Calculated properties

BaCaTi2O6 (P4/mmm); MACE-MPA-0 (machine-learned potential); cell volume: 124.2 Å³; number of atoms in the cell: 10
Mg<sub>5</sub>RhCu (P4/mmm); PET-OMAD-S (machine-learned potential); cell volume: 131.1 Å³; number of formula units Z: 1; volume per atom: 18.72 Å³
TaSi (Cmmm); r²SCAN; cell volume: 62.31 Å³; number of atoms in the cell: 4
Be<sub>3</sub>Zn<sub>2</sub>Se<sub>5</sub> (R3m); MACE-MPA-0+D3(BJ) (machine-learned potential); cell volume (hexagonal axes): 578.2 Å³; number of formula units Z: 3
h-ScN (P6<sub>3</sub>/mmc); GGA-PBE; cell volume (Z = 2): 54.34 Å³
C14 TiZn<sub>2</sub>; GGA-PBEsol; cell volume: 172.8 Å³; number of formula units Z: 4
CdSnSSe (R-3m); r²SCAN; cell volume (hexagonal axes, 24 atoms): 571.5 Å³
Sc<sub>12</sub>ZrAl<sub>3</sub> (P4/mmm); r²SCAN; cell volume: 360.0 Å³; number of formula units Z: 1
Pt<sub>3</sub>Al (Cmmm); GGA-PBEsol; cell volume: 117.7 Å³; number of atoms in the cell: 8
BAl<sub>2</sub>P<sub>2</sub>As (I-4m2); r²SCAN; cell volume (Z = 2): 217.0 Å³
Sr2ZnCd3Ga2Si2 (C2); HSE; cell volume: 445.7 Å³; number of formula units Z: 2; volume per atom: 22.29 Å³
rhombohedral Cd1 O2 Sr1 (R-3m, no. 166); r²SCAN; cell volume (hexagonal axes): 178.2 Å³; number of formula units Z: 3
EuB<sub>6</sub> (Pm-3m); r2SCAN, at 300 K with vibrations; cell volume: 72.59 Å³; number of formula units Z: 1; volume per atom: 10.37 Å³
Mg<sub>2</sub>VO<sub>3</sub> (C2/m); r²SCAN; cell volume (Z = 2): 113.7 Å³
MgHg<sub>4</sub>SeTe<sub>4</sub> (Imm2); GGA-PBEsol; cell volume: 657.4 Å³; number of formula units Z: 2
Au<sub>2</sub>Pb (Fd-3m); GGA-PBE; cell volume: 534.1 Å³; number of atoms in the cell: 24
B20 NiSi (P2<sub>1</sub>3); PET-MAD-S 1.6 (machine-learned potential); cell volume: 89.35 Å³; number of formula units Z: 4; volume per atom: 11.17 Å³
LiBa2NS (P4/mmm); WC; cell volume: 116.4 Å³; number of atoms in the cell: 5
MnRhPd<sub>6</sub> (Fmmm); MACE-MPA-0 (machine-learned potential); cell volume: 487.4 Å³; number of formula units Z: 4
Sn<sub>4</sub>S<sub>2</sub>SeTe (Pm); rev-vdW-DF2; cell volume: 222.6 Å³; number of formula units Z: 1; volume per atom: 27.83 Å³
Ca(N3)2 (Fddd); HSE; cell volume (56 atoms): 752.6 Å³
BN (P-6m2); r2SCAN+D4; cell volume: 35.60 Å³; number of formula units Z: 2; volume per atom: 8.900 Å³
Mo<sub>3</sub>B<sub>4</sub> (Immm); MACE-MPA-0 (machine-learned potential); cell volume (14 atoms): 135.8 Å³; volume per atom: 9.703 Å³
WPtGe (P-62m); SevenNet-0 (machine-learned potential); cell volume (9 atoms): 141.1 Å³; volume per atom: 15.68 Å³